First-principles data

Li6WNiAs4 (lithium tungsten nickel arsenide) (I222) by a fit to the RPA's screening (on r²SCAN's bands) -> inverse range of the screening 1.18 Å⁻¹
LiKGeF6 (P312) by PBEsol -> lowest optical phonon at the zone centre (negative if imaginary) 87.52 cm⁻¹, mean electronic relative permittivity 1.923, long-wavelength refractive index (mean over directions) 1.387, birefringence (extraordinary less ordinary index) -0.016
LaTiTaGe2 (lanthanum titanium tantalum germanide) (I-4m2) by r²SCAN -> states at Fermi level with spin-orbit coupling 0.64 per eV per atom
Mg-Pd-Ga compound MgPdGa6 (C2/m) by r²SCAN -> mean Bader charge (Mg) 1.57 e, mean Bader charge (Pd) -1.09 e, mean Bader charge (Ga) -0.08 e